First-principles data

Fm-3m SrO(100) on Pnnm CaBr2(100)
functional: r2SCAN+rVV10
ideal work of separation: 0.166 J/m^2
shortest nearest-neighbour distance across the interface: 3.37 Å
dipole potential step across the interface: -0.0676 eV

NiAu2AlO6 [C2/c]
functional: r2SCAN+U
energy above the ground-state hull: 133 meV per atom
density: 8.68 g/cm3
formation energy E_f calculated with spin–orbit coupling (SOC): -1.103 eV/atom

Cs2PbI3Cl [Immm]
functional: r2SCAN+rVV10
distance between the nearest lead and chlorine atoms: 2.81 Å
distance between the nearest lead and iodine atoms: 3.10 Å
distance between the nearest cesium and iodine atoms: 3.78 Å

Cm2SBr4 [C2/c]
functional: r2SCAN+rVV10
heat of formation: -2.1 eV/atom

Mg2ZnTe3 [Cc], missing zinc atom
functional: r2SCAN+rVV10 with HSE06 band edges
PL FWHM (300 K, electron capture, initial charge -1): 0.32 eV

MgZnC4N4S4 [I-4]
functional: GGA-PBEsol
remark: doubtful
hole effective mass mh* harmonically averaged over directions: 4.195 m_e

MgGaInSe2STe [P1]
functional: r2SCAN0
theoretical minimum direct energy gap: 3.168 eV

CsCl-type ScPt
functional: derived from VASP (r2SCAN) and from the RPA on formation and cohesion (on r2SCAN's orbitals)
formation energy difference (RPA − DFT): 0.05 eV/atom